First-principles data

GaN4Sc2Y in Pmmm by r2SCAN meta-GGA => cell volume V 94.13 Å³, number of formula units Z 1, volume per atom 11.77 Å³
SrGeV2O8 in C2/m by DFT (PBEsol) => cell volume V (Z = 2) 329.5 Å³, volume per atom 13.73 Å³
Fe2O3 in R-3c by DFT (PBEsol) => cell volume V (hexagonal axes, Z = 6) 253.9 Å³, volume per atom 8.465 Å³
HfPt2S6 in P-31m by DFT-LDA => cell volume V 176.2 Å³, number of formula units Z 1
Mn3O10Sr4 in Cmce by r²SCAN+U => cell volume V (Z = 4) 856.1 Å³
CoNiPtSi6 in Imm2 by r2SCAN meta-GGA => cell volume V (18 atoms) 246.8 Å³
Co9Ta2W in R3m by EAM (force field) => cell volume V (hexagonal axes) 440.0 Å³, number of atoms in the cell 36
Cl2Pt4Se3 in P-3m1 by r²SCAN+rVV10 => cell volume V 360.2 Å³, number of formula units Z 2